Simulation summary

Within DFT-LDA, cubic LiWO3 in Pm-3m is found to have a cell volume of 55.77 Å³ and a number of formula units Z of 1. PdSn4 in Ccce was studied in r2SCAN+rVV10, where its cell volume equals 474.6 Å³ and its number of atoms in the cell equals 20. HfO2 (hafnium(IV) oxide) in P4_2/nmc was studied in r2SCAN+rVV10, where its cell volume (6 atoms) equals 65.94 Å³. Within r2SCAN+rVV10, YCr2As3 in P63/mmc is found to have a cell volume (24 atoms) of 454.1 Å³. TiSi2O6 in C222 was studied in MACE-MPA-0+D3(BJ) (machine-learned potential), where its cell volume equals 282.9 Å³ and its number of formula units Z equals 2. GaAlP2 in Cm was studied in DFT (PBE), where its cell volume equals 500.7 Å³ and its number of atoms in the cell equals 24. (Se2S6)(I2) in P2/c was studied in r2SCAN+D4, where its cell volume equals 639.8 Å³ and its number of atoms in the cell equals 20. Within r2SCAN+rVV10, InTe2 in Pmma is found to have a cell volume (24 atoms) of 851.5 Å³ and a volume per atom of 35.48 Å³. Within DFT-LDA, Y2BiO2 in I4/mmm is found to have a cell volume of 190.0 Å³ and a number of formula units Z of 2. Within r2SCAN+rVV10, InSbSe in Pbam is found to have a cell volume of 726.5 Å³ and a number of formula units Z of 8. LaYMg6 in P4/mmm was studied in hybrid DFT (HSE06), where its cell volume (8 atoms) equals 203.7 Å³. Be2InPN4 in I-42m was studied in r2SCAN+rVV10, where its cell volume (Z = 2) equals 149.1 Å³. Within MACE-MPA-0 (machine-learned potential), CdBi2O6 in P4_2/mnm is found to have a cell volume of 264.3 Å³ and a number of formula units Z of 2. Within PET-OMAD-S (machine-learned potential), Y3Rh2Sn in P4/mmm is found to have a cell volume (Z = 1) of 128.6 Å³ and a volume per atom of 21.44 Å³. Within DFT (r2SCAN), Sr2Mn12P7 in P-6 is found to have a cell volume of 318.6 Å³ and a number of atoms in the cell of 21. Within DFT (r2SCAN), Tl2CuCdScTe4 in Cm is found to have a cell volume of 550.3 Å³ and a number of formula units Z of 2.